First-principles data

Q: What does PET-OMAD-S (machine-learned potential) give for Ag3 Bi1 In1 Sn1 [R3] (remark: without LO-TO splitting)?
A: The top zone-centre optical mode is 206 cm-1.